DFT-r2SCAN gives wurtz-stannite AgCd2GaSe4 a n_a of 2.612, a n (E ∥ b) of 2.611 and a n (E ∥ c) of 2.633.

DFT-r2SCAN gives Mn2Fe5SiB2 (P4/mbm) a magnetic moment of 0.34 μB/atom.

HSE12s predicts that the manganese gold nitride Mn3AuN (P-4m2) has a DOS within ~0.4 eV of E_F of 0.285 states/eV per atom and a maximum local spin moment of 4.186 μ_B.

HSE06 + SOC predicts that conduction-band electrons in silver tantalum vanadium sulfide Ag6TaVS8 (P-4m2) has a Seebeck coefficient α for a doping density of 1e+18/cm³ at 300 K of -714 μV K⁻¹, a Seebeck coefficient α for a doping density of 1e+19/cm³ at 300 K of -515 μV K⁻¹, a Seebeck coefficient α for a doping density of 1e+20/cm³ at 300 K of -319 μV K⁻¹ and a Seebeck coefficient α for a doping density of 1e+21/cm³ at 300 K of -123 μV K⁻¹.

DFT-r2SCAN gives Ca2Au2Zn3 intermetallic (C2/m) an occupation n_5d per Au atom of 9.8, a band center ε_5d − E_F of occupied Au states of -5.02 eV, an occupation n_3d per Zn atom of 10 and a band center ε_3d − E_F of occupied Zn states of -7.50 eV.

r²SCAN+rVV10 predicts that the thallium nickel sulfide TlNi3S3 (R-3) has an elongation ratio of the Wulff shape of 1, a flatness of the minimum-surface-energy crystal shape of 1.78, a relative area of the most exposed facet family in the Wulff construction of 37 %, a Wulff-averaged surface energy of 0.511 J/m2, a formation energy of a 5 nm nanoparticle of -0.321 eV per atom and a Wadell sphericity of the Wulff polyhedron of 0.88.

DFT-r2SCAN gives CaZn9In2 intermetallic (R-3m) a main component V_zz of the EFG tensor at Ca of 1.06 ×10²¹ V/m², an asymmetry parameter of the electric field gradient at Ca of 0.00, a magnitude of the Ca quadrupole coupling constant of 1.05 MHz, a max. NQR freq. (Ca) of 0.225 MHz, a main component V_zz of the EFG tensor at In of -3.40 ×10²¹ V/m² and an asymmetry parameter of the electric field gradient at In of 0.00.

DFT-r2SCAN gives ordered Mg0.5Cd0.25Zn0.25S (I-42m) a formation energy per atom of -1.27 eV per atom.

r²SCAN+rVV10 gives the Fddd TiGe2 (010)/Pnma PbCl2 (001) interface (remark: this method failed a lab check: work of separation) a W_sep of 0.68 J/m2.

DFT-r2SCAN predicts that Sc2Au3In5 intermetallic (Cmc21) has a g(E_F) of 0.32 per eV per atom.

r²SCAN with HSE06 band edges predicts that Ti-site Ta in barium titanium fluoride BaTi2F10 (C2/c) (remark: further charges may be stable; Its formation energy is below zero at every Fermi level, so either the crystal takes up this defect in bulk, or a competing phase that would limit it isn't listed) has a charge-state transition level (+/0) referenced to the VBM of 4.60 eV and a donor ionization energy (+/0) of 1.60 eV.

vdW-DF2 gives MnPd2PtNi4 intermetallic (P4/mmm) a magnetic moment of 0.82 μB/atom.

DFT-r2SCAN predicts that the ruthenium iridium sulfide RuIrS4 (P21/c) has a magnetic moment of 0.06 μB/atom.

r²SCAN+rVV10 gives AsBa2BrS3 (Pnma) an As–S nearest-neighbor distance of 2.24 Å, a Ba–S nearest-neighbor distance of 3.15 Å and a Ba–Br nearest-neighbor distance of 3.26 Å.

DFT-HSE06 gives the lithium barium neodymium sulfide LiBaNdS3 (Pnma) (remark: 4f levels left out) a calculated E_g^dir of 2.70 eV.

DFT-HSE06 predicts that the potassium tantalum oxide KTaO2 (P63/mmc) has a calculated E_g^dir of 2.04 eV and a calculated E_g^SOC of 2.03 eV.

DFT-r2SCAN gives the La4N2SSe2(20-1) surface (C2/m) (outermost layer half a plane of S, subsurface La) a surface relaxation Δz of the outer S atoms (relative to the slab center, outward positive) of -0.05 Å.

DFT-r2SCAN gives a film of crystalline AlRu on amorphous ZrO2, with 2 interfacial O atoms per nm² (remark: a learned potential made the glass; this method failed its lab check) an effective metal work function of 4.226 eV.

DFT-HSE06 predicts that LuRuIn5 intermetallic (P4/mmm) has a lowest zone-center optical phonon frequency (negative if imaginary) of 73.62 1/cm.

DFT-r2SCAN predicts that Hf3MnNi12 intermetallic (P4/mmm) has a density of states at the Fermi level with spin-orbit coupling of 0.28 per eV per atom and a cohesive energy including spin-orbit coupling of 5.15 eV per atom.

r²SCAN+D3(BJ) predicts that CsHO (Cmc21) (+3% biaxial strain in the (001) plane) has a volume of 18.7 Å³ per atom.

DFT-r2SCAN gives the scandium hafnium arsenide ScHf2As3 (C2/m) a mean interband ε″ (800–2500 nm) of 18.

r²SCAN+U predicts that Cr2O15P5 (P2/c) has an electron DOS mass m_de of 6.0 m_0, a N_C (300 K) of 3.7e+20 per cm³, an E(next same-spin CB) − E(lowest CB) of 0.00 eV, an exchange splitting between the conduction band minima of the two spin channels of 2.51 eV, a hole effective mass of 17 m_0 and a m*_DOS,h of 8.4 m_0.

r²SCAN+D3(BJ) predicts that LiP2S6V (P2/c) (remark: not the ground state) has a crystal density of 2.666 g/cm^3, a mean nearest-neighbor separation of 2.111 Å, a cell parameter a of 6.663 Å, a b lattice parameter of 10.42 Å, a c of 5.829 Å and a β angle of the conventional unit cell of 106.1 deg.

r²SCAN with HSE06 band edges gives interstitial H in Ba2HN (R-3m) (defect formation energy minimized over growth conditions) a defect formation energy of the +1 charge state for E_F at the valence band edge of -1.23 eV and a defect formation energy of the -1 charge state for E_F at the valence band edge of 2.12 eV.

DFT-r2SCAN gives PdPt4B (C2/c) an interband contribution to ε_2 at 3 eV of 11 and an interband contribution to ε_2 at 5 eV of 7.5.

r²SCAN+U+rVV10 gives the calcium silver molybdenum chloride CaAgMoCl6 (P-31c) a calculated VBM–CBM gap of 3.09 eV.

DFT-r2SCAN gives BaSr3Br4I4 (I4mm) a CBM effective mass of 0.49 m_0.

r²SCAN+rVV10 predicts that the thallium barium lead chloride TlBaPb2Cl8 (Pmmm) has a formation energy per atom of -1.66 eV per atom.

DD-RSH-CAM gives Se-site As in lanthanum selenide LaSe2 (P21/c) (Wyck. 4e, frac. coords [0.5, 0.68, 0.38]) an acceptor ionization energy (0/-) of 0.00 eV and a charge-state transition level (0/-) under the CBM of 0.58 eV.

r²SCAN+rVV10 gives SrCa2SnN (P4/mmm) a magnetic moment of 0.04 μB/atom.

HSE06 + SOC gives conduction-band electrons in potassium phosphide KP (P212121) a Seebeck coefficient α for a doping density of 1e+18/cm³ at 900 K of -623 μV K⁻¹, a Seebeck coefficient α for a doping density of 1e+19/cm³ at 900 K of -425 μV K⁻¹, a Seebeck coefficient α for a doping density of 1e+20/cm³ at 900 K of -234 μV K⁻¹ and a Seebeck coefficient α for a doping density of 1e+21/cm³ at 900 K of -84 μV K⁻¹.